{"formula": "KLiCoO3", "sg": "#63", "xc": "r²SCAN+U shifted to the HSE06 gap", "computed optical absorption onset relative to E_g [eV]": 0.26, "optical absorption edge at 10 μm⁻¹ (direct transitions only) [eV]": 2.79, "direct optical absorption coefficient α at λ = 589 nm [per μm]": 0.64, "ideal solar cell efficiency for a 0.5 μm thick absorber with direct absorption only [%]": 18.9}